Simulation summary

r2SCAN run on intermetallic Pt₅Au in P2/m finished: unit cell volume = 93.78 Å³, number of atoms in the cell = 6, volume per atom = 15.63 Å³
LDA run on Sn₂PtSe₆ (tin platinum selenide) in P3̄m1 (remark: doubtful: it relaxed to a cell whose proportions differ from the given one's by over 8%) finished: unit-cell volume = 203.1 Å³, number of atoms in the cell = 9
r2SCAN+U run on Tl2VF4 in I4/mmm finished: unit cell volume (Z = 2) = 239.8 Å³
PBE0 run on K2EuSiSe5 in P21/c finished: cell volume V = 1059 Å³, number of atoms in the cell = 36
PET-OMat-S (machine-learned potential) run on SiSn in Cm finished: unit-cell volume = 549.3 Å³, number of formula units Z = 10
r2SCAN run on Sr₂VH₆ (strontium vanadium hydride) in Fm3̄m finished: unit cell volume = 453.6 Å³, number of formula units Z = 4
HISS run on ZnAl₂SnN₄ (zinc aluminum tin nitride) in Pm finished: cell volume V = 93.59 Å³, number of atoms in the cell = 8
r2SCAN+rVV10 run on PbEuO₂Cl in Cmcm finished: cell volume V = 373.0 Å³, number of atoms in the cell = 20
r2SCAN+SOC run on Hf₃TaN₄ (hafnium tantalum nitride) in P6̄m2 finished: unit cell volume = 90.45 Å³, number of formula units Z = 1
PET-OMAD-S (machine-learned potential) run on MgCdSe₂ (magnesium cadmium selenide) in P3m1 finished: conventional cell volume = 108.7 Å³, number of formula units Z = 1
r2SCAN run on copper germanium telluride in Imm2 finished: volume of the conventional unit cell = 324.6 Å³, number of formula units Z = 2
r2SCAN+U+rVV10 run on CsCuMnCl₅ (cesium copper manganese chloride) in C2/c finished: conventional cell volume = 855.0 Å³, number of atoms in the cell = 32
r2SCAN run on intermetallic PtZnAl in Cmcm finished: conventional cell volume (12 atoms) = 178.7 Å³
PBE run on MnCoPd3Cu3 in Pmm2 finished: volume of the conventional unit cell = 108.6 Å³, number of atoms in the cell = 8, volume per atom = 13.57 Å³
r2SCAN run on Tl₂HgF₆ (thallium mercury fluoride) in Cmmm finished: cell volume (36 atoms) = 701.6 Å³
r2SCAN+rVV10 run on Hf2GaC in R-3m finished: cell volume V (hexagonal axes, Z = 3) = 191.7 Å³
HSE06 run on BaPdSn3 in Fmm2 finished: unit cell volume (Z = 4) = 543.4 Å³
PBEsol run on Hf₂Mn₆B (hafnium manganese boride) in Fm3̄m finished: volume of the conventional unit cell = 451.6 Å³, number of formula units Z = 4
LDA run on LiBiS₂ (lithium bismuth sulfide) in R3̄m finished: volume of the conventional unit cell (hexagonal axes) = 241.9 Å³, number of atoms in the cell = 12, volume per atom = 20.16 Å³
r2SCAN run on intermetallic Pt₃PdNi₄ in P4mm finished: volume of the conventional unit cell = 104.3 Å³, number of atoms in the cell = 8, volume per atom = 13.03 Å³
r2SCAN+rVV10 run on Zn₂F₅ (zinc fluoride) in Cmmm finished: unit cell volume (14 atoms) = 186.1 Å³
GFN1-xTB (tight binding) run on ordered Al₀.₅Ga₀.₅P in P4̄m2 finished: cell volume V = 87.64 Å³, number of atoms in the cell = 4, volume per atom = 21.91 Å³
r2SCAN run on La₂PtCu₄Ge₃ (lanthanum platinum copper germanide) in P4̄m2 finished: volume of the unit cell (10 atoms) = 180.8 Å³
PBEsol run on GaAl4As5 in Cm finished: cell volume (20 atoms) = 457.7 Å³, volume per atom = 22.88 Å³